DFT results

## MgCd2P2 (space group P-3m1), carriers: electrons
PBEsol, with HSE06's band energies results
μ_n from full matrix elements, maximum over axes: 400 cm²/Vs
ab-plane electron mobility μ_e for tetragonal, trigonal or hexagonal symmetry: 380 cm²/Vs
μ_e ∥ c in a uniaxial crystal: 400 cm²/Vs
weighted electron mobility μ(m*_DOS/m_e)^(3/2): 270 cm²/Vs
electron momentum relaxation time: 50 fs
magnitude of the thermoelectric power α for electron doping of 10¹⁸ cm⁻³ within that model: 410 μV K⁻¹

## 6R-PbI2, carriers: electrons
PBEsol, with HSE06's band energies results
μ_n from full matrix elements, maximum over axes: 48 cm²/Vs
μ_n (basal plane): 48 cm²/Vs
μ_e ∥ c in a uniaxial crystal: 19 cm²/Vs
weighted electron mobility μ(m*_DOS/m_e)^(3/2): 18 cm²/Vs
electron momentum relaxation time: 10 fs
magnitude of the thermoelectric power α for electron doping of 10¹⁸ cm⁻³ within that model: 410 μV K⁻¹